At the r²SCAN+D3(BJ) level, gallium monobromide (space group Cmcm, no. 63) (remark: doubtful: it relaxed to a cell whose proportions differ from the given one's by over 8%) shows a cell volume V of 235.9 Å³ and a number of formula units Z of 4. At the PBEsol level, SrCo2Ge2 (space group I4/mmm, no. 139) shows a cell volume V of 169.9 Å³ and a number of atoms in the cell of 10. At the r²SCAN+rVV10 level, CoP3 (space group Im-3) shows a cell volume V (Z = 8) of 452.2 Å³. According to r2SCAN, Sc2Hf3NbN6 (space group C2/m, no. 12) has a cell volume V of 272.4 Å³, a number of formula units Z of 2 and a volume per atom of 11.35 Å³. According to r2SCAN, vanadyl molybdate (space group I4mm, no. 107) has a cell volume V (14 atoms) of 229.0 Å³. According to AM05, Sr3CaS4 (space group Cmmm, no. 65) has a cell volume V (16 atoms) of 415.3 Å³. According to r2SCAN, CaLa5In4 (space group P4/mmm, no. 123) has a cell volume V (Z = 1) of 328.8 Å³. According to r²SCAN+rVV10, C14H18MgO6 (space group P2_1/c, no. 14) has a cell volume V of 671.6 Å³ and a number of atoms in the cell of 78.